{"formula": "Rb₂NiPdCl₆", "sg": "#225", "xc": "r²SCAN+U", "energy above hull (E_hull) [meV atom⁻¹]": 51, "mass density [g/cm³]": 3.80}
{"formula": "Sn₄SbP₂", "sg": "#166", "case": "Bi(Sn) (6-fold site), 1 in every 16 substituted", "xc": "DFT-r2SCAN", "density of states within about 0.4 eV of the Fermi energy [states/eV per atom]": 0.303}
{"formula": "YTaSb", "sg": "P4/nmm", "xc": "DFT-PBEsol", "lowest Γ-point phonon frequency excluding acoustic modes (imaginary reported as negative) [cm-1]": 90.52, "ab-plane electron-phonon resistivity at room temperature [μΩ cm]": 16.35, "phonon-limited electrical resistivity ρc at room temperature [μΩ cm]": 32.43, "electron-phonon coupling constant λ": 0.215, "conduction-electron mean free path at room temperature [nm]": 10.26}
{"formula": "rutile (TiO₂)", "xc": "G₀W₀@r²SCAN, before the exciton", "calculated G₀W₀ quasiparticle gap (excitonic effects neglected) [eV]": 3.39}
{"formula": "Rb₂O₂H₂SeCl₄", "sg": "#36", "case": "valence-band holes", "xc": "HSE06 with spin–orbit coupling", "Seebeck coefficient at 600 K and a carrier concentration of 1e+18 cm⁻³ [μV/K]": 696, "Seebeck coefficient at 600 K and a carrier concentration of 1e+19 cm⁻³ [μV/K]": 498, "Seebeck coefficient at 600 K and a carrier concentration of 1e+20 cm⁻³ [μV/K]": 303, "Seebeck coefficient at 600 K and a carrier concentration of 1e+21 cm⁻³ [μV/K]": 124}
{"formula": "YSc₂Cu₉", "sg": "#166", "xc": "DFT-r2SCAN", "calculated energy gap [eV]": 0.0}
{"formula": "B(101̄1) with a RuAl(111) overlayer", "xc": "r²SCAN+rVV10", "remark": "this method failed a lab check: work of separation", "work of interfacial separation [J m-2]": 4.24}
{"formula": "HgZn₂S₃", "sg": "#25", "case": "V(S)⁰ (site 3 of 4), 48-atom supercell, referenced to the pure elements", "xc": "DFT-PBEsol", "ΔEf [eV]": 1.9}
{"formula": "Ba₃Al₃P₅", "sg": "#167", "case": "valence-band holes", "xc": "r²SCAN with spin–orbit coupling", "maximum S²σ/τ at room temperature [×10¹⁰ W/(m K² s)]": 6.8, "maximum S²σ/τ at 600 K [×10¹⁰ W/(m K² s)]": 7.8, "maximum S²σ/τ at 900 K [×10¹⁰ W/(m K² s)]": 8.1}
{"formula": "Ga0.938Fe0.062As", "sg": "F-43m", "case": "random alloy", "xc": "DFT-HSE06", "calculated energy gap [eV]": 1.2}
{"formula": "Ta₅Mn₄Ru", "sg": "#123", "xc": "DFT-r2SCAN", "avg. Im ε_inter for λ from 800 to 2500 nm": 18}
{"formula": "Cd4ZnS5", "sg": "R3m", "case": "interstitial S", "xc": "r²SCAN with HSE06 band edges", "ZPL (e⁻ capture at q = +1) [eV]": 1.61, "lattice reorganization energy λ (e⁻ capture, initial q = +1) [eV]": 0.37, "mean phonon energy ħω for electron capture at q = +1 [meV]": 40, "classical barrier height Eb for radiationless electron capture at defect charge +1 [eV]": 1.02, "luminescence peak if a centre of charge +1 captures an electron radiatively [eV]": 1.23, "free-to-bound emission linewidth at room temperature (electron capture in charge state +1) [eV]": 0.36}
{"formula": "Ir₃Si₅", "sg": "#14", "case": "(010) slab, outermost layer a half layer of Ir₂Si₂, subsurface Si, 2 Ir, Si, Si, 2 Si, 2 Ir, Si, Si, Ir, 2 Si, 2 Si, Ir, Si, Si, 2 Ir, 2 Si, Si, Si, 2 Ir, Si, Ir₂Si₂ and Si, from the bulk band edges", "xc": "DFT-HSE06", "CBM depth below vacuum [eV]": 3.5}
{"formula": "In₂O₃-SnO₂-ZnO glass (25.4 mol% SnO₂ and 25.4 mol% ZnO, balance In₂O₃)", "xc": "r²SCAN+rVV10", "remark": "a learned potential made the glass", "ρ [g/cm³]": 6.741, "E-modulus [GPa]": 114.322, "mean coordination of the cations": 5.544, "mean bond length [Å]": 2.126, "ΔE_form [eV/atom]": -1.757}
{"formula": "MnRh₄In₃", "sg": "#123", "xc": "r²SCAN+DMFT at 600 K with a fixed double counting, paramagnetic", "Eg (DMFT, paramagnetic) [eV]": 0.0, "instantaneous local moment (DFT+DMFT) [Bohr magnetons]": 4.208, "long-time local moment from DMFT [Bohr magnetons]": 4.12}
{"formula": "In₂Nb₃S₆", "sg": "#155", "xc": "r²SCAN+rVV10", "bulk modulus B0 [GPa]": 37}